First-principles data

compound & functional & remark & result \\
\hline
Li$_2$S(110) grown on LiC(112), fit 3 & r2SCAN+rVV10 & - & work of separation 0.962 J/m²; shortest distance across 2.13 Å; interface dipole 0.264 eV \\
InSe(0001) [P6$_3$/mmc] grown on CuInSe$_2$(101) & r2SCAN+rVV10 & - & work of separation 0.187 J/m²; shortest distance across 3.36 Å; interface dipole 0.00456 eV \\
P21/c As2S3(010) on R-3m NaHF2(01-12) & r2SCAN+rVV10 & - & work of separation 0.20 J/m²; shortest distance across 2.97 Å; interface dipole 0.10 eV \\
Ce(001) on TaSi2(10−11) (C40 structure) & r2SCAN+rVV10 & this method failed its lab check & work of separation 2.90 J/m²; work of adhesion (at most twice the metal's surface energy) 2.90 J/m²; contact angle 10 degrees \\